AuCRuY2 in P4/mmm, #123 by r2SCAN meta-GGA => free-carrier plasma energy without interband screening 4.86 eV, minimum unscreened plasma energy over polarizations 4.00 eV, position of the lowest plasmon resonance 8.02 eV, −Re(ε)/Im(ε) at a wavelength of 633 nm 0.09, solar energy absorption of an opaque layer 45 %, daylight transmission at 10 nm thickness 34 %